We ran DFT (PBEsol) on a neutral vacancy on the selenium sublattice (VSe) (site 3 of 3) in a sheet of ordered In₀.₇₅Ga₀.₂₅Se₀.₇₅S₀.₂₅ (32-atom cell) (remark: doubtful) and found that its electron affinity is 4.4 eV.